compound	space group	theory	remark	formation energy per atom [eV atom⁻¹]
KNaFe2Br8	P-3	r2SCAN+U+rVV10	-	-1.06
GaMgNi2	P4/mmm, #123	vdW-DF2	-	-0.27
C8H16N2S4	P21/c, #14	r2SCAN+rVV10	-	-0.09
NaBaCaAgBr6	R3	r²SCAN	-	-1.97
BIn5P4Sb2	Pm, #6	HSE	doubtful: it includes the strain energy of another functional's geometry	-0.14
BrCa4HN2	R-3m, #166	SevenNet-l3i5 (machine-learned potential)	-	-1.12
natrochalcite-type Co2H3Mo2NaO10	-	r2SCAN+U	-	-1.67
AgH3N3C3O3Cl	R3m	r²SCAN	-	-0.65